Within DFT (r2SCAN), Hf<sub>9</sub>InSn<sub>2</sub> in P4/mmm, no. 123 is found to have an ε<sub>1</sub> at 633 nm of -8.1 and an imaginary part of the relative permittivity at 633 nm of 18. Nb<sub>3</sub>W<sub>13</sub> in Amm2, no. 38 was studied in DFT (r2SCAN), where its ε<sub>1</sub> at 633 nm equals -1.4 and its imaginary part of the relative permittivity at 633 nm equals 26. EuPd<sub>2</sub>P<sub>2</sub> in I4/mmm, no. 139 was studied in DFT (r2SCAN), where its ε<sub>1</sub> at 633 nm equals 2.3 and its imaginary part of the relative permittivity at 633 nm equals 14. CuAl2-type Ta<sub>2</sub>Ni was studied in DFT (r2SCAN), where its ε<sub>1</sub> at 633 nm equals -2.1 and its imaginary part of the relative permittivity at 633 nm equals 26.